First-principles data

SevenNet-0 (machine-learned potential) predicts that the (0001) facet of InCrO<sub>3</sub> (space group R-3, no. 148) (9.4-Å-thick slab) has a surface energy of 0.8 J/m2.
DFT-r2SCAN predicts that the (10-11) facet of Zr<sub>2</sub>CO (space group R-3m, no. 166) (O-terminated, with Zr beneath) has a vacuum work function of 2.9 eV.
DFT-HSE06 predicts that the (10-10) facet of NiGaF<sub>6</sub> (space group R-3, no. 148) (5.6-Å-thick slab) (remark: doubtful: this k-mesh is coarse for a metal) has a surface ionization energy of 11.1 eV.
DFT-r2SCAN predicts that HfTaN (space group C2/m, no. 12) has an ε′(633 nm) of 0.64 and an imaginary permittivity ε″ at 633 nm of 19.
PBE0 gives Ba<sub>2</sub>Ca(BO<sub>3</sub>)<sub>2</sub> (space group C2/m, no. 12) a theoretical band gap of 6.6 eV.
RS-DDH predicts that CaBi2TiO6 (space group R3) (at 8 GPa) has a theoretical direct band gap of 4.268 eV and a median energy of optical transitions of 7.574 eV.
DFT-r2SCAN gives PaCoAl (space group P-62m, no. 189) a plasma frequency of 2.39 eV, a v<sub>F</sub>,rms of 2.59 ×10⁵ m/s, a bulk resistivity × electron mean free path of 25.8 ×10⁻¹⁶ Ω m², a minimum plasma frequency of 1.98 eV, an ω<sub>p</sub>,max of 3.06 eV and a figure of merit ρλ along the optimal transport axis of 15.3 ×10⁻¹⁶ Ω m².
DFT-r2SCAN predicts that In2Nb3F9 (space group C2/m) has an electron occupation of the 2p subshell per fluorine atom of 5.5 and an occupied F 2p band centre relative to the VBM of -6.69 eV.
DFT-r2SCAN gives YRuAl<sub>4</sub> (space group Pmma, no. 51) an Y 4d partial density of states at the Fermi level per eV per Y atom of 0.38, a Ru 4d partial density of states at the Fermi level per eV per Ru atom of 0.46 and an Al 3p partial density of states at the Fermi level per eV per Al atom of 0.21.
r2SCAN+rVV10 gives C<sub>28</sub>H<sub>24</sub>N<sub>2</sub>O<sub>4</sub>S<sub>2</sub> (space group P-1, no. 2) a formation energy of -0.1 eV/atom.
r2SCAN+SOC predicts that URhGa<sub>5</sub> (space group P4/mmm, no. 123) (+2.4% [100] uniaxial strain, lateral dimensions fixed) has an electronic density of states near the Fermi level (within about 0.2 eV) of 0.691 states/eV per atom.
DFT-r2SCAN gives La<sub>5</sub>Sb<sub>3</sub> (space group P6<sub>3</sub>/mcm, no. 193) a K<sub>0</sub> of 55 GPa.
r2SCAN+U predicts that CaBiPuO<sub>6</sub> (space group P-31c, no. 163) has a Ca-site V<sub>zz</sub> of 1.72 ×10²¹ V/m², an EFG asymmetry (Ca) of 0.00, a Ca quadrupolar coupling constant C<sub>Q</sub> (absolute value) of 1.70 MHz, a highest-frequency Ca NQR line of 0.364 MHz, a Bi-site V<sub>zz</sub> of 5.69 ×10²¹ V/m² and an EFG asymmetry (Bi) of 0.00.
DFT-r2SCAN gives Sr<sub>2</sub>RhO<sub>4</sub> (space group I4<sub>1</sub>/acd, no. 142) a formation energy of -2.2 eV/atom.
DFT-r2SCAN gives Na<sub>3</sub>CuO<sub>2</sub> (space group P4<sub>2</sub>/mnm, no. 136) an atomic volume of 17 Å³ per atom.
HSE06 + SOC gives a SiGe (Ge content 65.625%)/SiGe (Ge content 81.25%) heterostructure on Si<sub>0.25</sub>Ge<sub>0.75</sub>(110) a conduction band discontinuity ΔE<sub>c</sub> (positive if higher in Si<sub>0.1875</sub>Ge<sub>0.8125</sub>) of 0.087 eV, a valence band discontinuity ΔE<sub>v</sub> (positive if higher in Si<sub>0.34375</sub>Ge<sub>0.65625</sub>) of -0.129 eV, a theoretical band gap of Si<sub>0.34375</sub>Ge<sub>0.65625</sub> of 0.955 eV and a theoretical band gap of Si<sub>0.1875</sub>Ge<sub>0.8125</sub> of 0.914 eV.
r2SCAN+rVV10 shifted to the HSE06 gap gives Ba<sub>3</sub>ScP<sub>3</sub> (space group P2<sub>1</sub>/c, no. 14) a long-wavelength limit of the optical refractive index n<sub>∞</sub> of 2.67, an ε<sub>inf</sub> of 7.12, a RI at 589 nm of 3.46, an optical anisotropy Δn in the long-wavelength limit of 0.094, an optical birefringence at 589 nm of 0.547 and a direct-transition absorption onset at α = 1 × 10⁴ cm⁻¹ of 2.07 eV.
r2SCAN+rVV10 with HSE06 band edges predicts that monolayer PtTeS stacked on monolayer MoTe<sub>2</sub> (remark: unreliable, as it has next to no gap) has a conduction band discontinuity ΔE<sub>c</sub> (positive if higher in PtTeS) of -1.16 eV.
DFT-r2SCAN gives the (01-1) facet of Gd<sub>5</sub>Y<sub>11</sub>O<sub>24</sub> (space group P1, no. 1) (Y<sub>3</sub>O<sub>3</sub>-terminated, with GdO<sub>3</sub> beneath, from the bulk band edges) a surface ionization energy of 4.9 eV.
r2SCAN+rVV10 gives Sr<sub>4</sub>CaSe<sub>5</sub> (space group I4/mmm, no. 139) a convex hull distance ΔE<sub>hull</sub> of 13 meV atom⁻¹, a cohesive energy (E<sub>coh</sub>) of 4.71 eV/atom and a density ρ of 4.42 g/cm^3.
DFT-r2SCAN predicts that RuAsP (space group Pmn2<sub>1</sub>, no. 31) has a mean Bader basin volume V<sub>Bader</sub> of Ru of 14.8 Å³, a mean Bader basin volume V<sub>Bader</sub> of As of 16.9 Å³ and a mean Bader basin volume V<sub>Bader</sub> of P of 15.4 Å³.
r2SCAN+rVV10 gives C<sub>15</sub>H<sub>20</sub>Cl<sub>2</sub>NRh (space group P2<sub>1</sub>/m, no. 11) an electron occupation of the 2p subshell per carbon atom of 2.9, an occupied C 2p band centre relative to the VBM of -5.42 eV, an electron occupation of the 3p subshell per chlorine atom of 5.6 and an occupied Cl 3p band centre relative to the VBM of -1.67 eV.
DFT-r2SCAN gives ZrNi<sub>6</sub>Ga (space group P4/mmm, no. 123) a K<sub>0</sub> of 195 GPa.
a learned potential, on a structure that the potential relaxed and DFT didn't gives LiAl<sub>2</sub>Ge<sub>2</sub> (space group P-4m2, no. 115) a volume of the MLFF-optimized structure without DFT optimization of 20.22 Å³ per atom, a MLFF formation energy E<sub>form</sub> of the MLFF-optimised structure without DFT re-optimisation of -0.098 eV/atom and a ΔE<sub>MLIP</sub> vs. competing phases (MLIP-relaxed, not DFT-relaxed) of 107 meV atom⁻¹.